Computed values

Calculations on a dilute Mo solute in NiSi2 [Fm-3m] with r²SCAN (remark: it replaces Ni; with a chemical potential of -1.05 eV for the replaced atom) yield a heat of solution with respect to the pure elemental solute of 0.44 eV.
With r²SCAN, we obtain for lanthanum dissolved at low concentration in D022 titanium trialuminide [I4/mmm] (remark: it replaces Ti; with a chemical potential of -1.72 eV for the replaced atom) a heat of solution with respect to the pure elemental solute of 1.18 eV.
Calculations on a dilute Mg solute on Hf's site in AlB2-type HfB2 [P6/mmm] with r²SCAN (remark: with a chemical potential of -3.21 eV for the replaced atom) yield a heat of solution with respect to the pure elemental solute of -0.62 eV.
With r²SCAN, we obtain for manganese dissolved at low concentration in Mg<sub>2</sub>CoRh<sub>5</sub>B<sub>2</sub> [P4/mbm] (remark: it replaces Co; with a chemical potential of -0.5 eV for the replaced atom) a heat of solution with respect to the pure elemental solute of -1.33 eV.
Calculations on dilute La<sub>Ag</sub> in anti-CdI2-type disilver fluoride with r²SCAN (remark: with a chemical potential of -0.2 eV for the replaced atom) yield a heat of solution with respect to the pure elemental solute of -4.47 eV.
With r²SCAN, we obtain for a dilute Ga solute in kagome FeSn [P6/mmm] (remark: it replaces Sn; with a chemical potential of 0.0 eV for the replaced atom) a heat of solution with respect to the pure elemental solute of -0.30 eV.
Calculations on cobalt dissolved at low concentration in BaIn<sub>4</sub> [I4/mmm] with r²SCAN (remark: it replaces In; with a chemical potential of -0.3 eV for the replaced atom) yield a heat of solution with respect to the pure elemental solute of 0.88 eV.
Calculations on manganese dissolved at low concentration in Nb<sub>3</sub>Te<sub>4</sub> [P6<sub>3</sub>/m] with r²SCAN+rVV10 (remark: it replaces Nb; with a chemical potential of -0.65 eV for the replaced atom) yield a heat of solution with respect to the pure elemental solute of 0.17 eV.
Calculations on phosphorus dissolved at low concentration in SrRh<sub>2</sub>Ge<sub>2</sub> [I4/mmm] with r²SCAN (remark: it replaces Ge; with a chemical potential of -1.63 eV for the replaced atom) yield a heat of solution with respect to the pure elemental solute of -2.23 eV.
With r²SCAN, we obtain for barium dissolved at low concentration in CsCl-type HfRh (remark: it replaces Hf; with a chemical potential of -0.45 eV for the replaced atom) a heat of solution with respect to the pure elemental solute of 2.08 eV.
With r²SCAN, we obtain for molybdenum dissolved at low concentration in NaLuPd<sub>6</sub>O<sub>8</sub> [Pm-3] (remark: it replaces Lu; with a chemical potential of -8.29 eV for the replaced atom) a heat of solution with respect to the pure elemental solute of -2.17 eV.
Calculations on nickel dissolved at low concentration in palladium silicide [P-62m] with r²SCAN (remark: it replaces Pd; with a chemical potential of -1.02 eV for the replaced atom) yield a heat of solution with respect to the pure elemental solute of -0.71 eV.
Calculations on palladium dissolved at low concentration in Co<sub>2</sub>Al<sub>9</sub> [P2<sub>1</sub>/c] with r²SCAN (remark: it replaces Co; with a chemical potential of -1.56 eV for the replaced atom) yield a heat of solution with respect to the pure elemental solute of -1.91 eV.
With r²SCAN, we obtain for aluminum dissolved at low concentration in NbNiP [Pnma] (remark: it replaces P; with a chemical potential of -1.51 eV for the replaced atom) a heat of solution with respect to the pure elemental solute of -0.25 eV.
Calculations on a dilute Al solute in β-MoB2 [R-3m] with r²SCAN (remark: it replaces Mo; with a chemical potential of -1.35 eV for the replaced atom) yield a heat of solution with respect to the pure elemental solute of 0.27 eV.
With r²SCAN, we obtain for hafnium dissolved at low concentration in ScNbB<sub>4</sub> [Immm] (remark: it replaces Nb; with a chemical potential of -2.84 eV for the replaced atom) a heat of solution with respect to the pure elemental solute of -3.41 eV.